First-principles data

Within r2SCAN, strontium selenogallate in Cccm, No. 66 is found to have a temperature coefficient of the valence band edge at 300 K (fixed lattice) of 0.33 meV/K, a VBM ZPR (fixed lattice) of 56 meV and an electron–phonon renormalisation of the valence band maximum at 300 K with fixed lattice parameters of 127 meV.

Within r2SCAN, Y3GaO6 (yttrium gallium oxide) in Cmc2_1, No. 36 is found to have a fixed-lattice dE_CBM/dT at 300 K of -0.40 meV/K, a zero-point renormalization of the conduction band minimum at fixed lattice parameters of -210 meV and a CB edge energy shift ΔEc at 300 K excluding lattice expansion of -273 meV.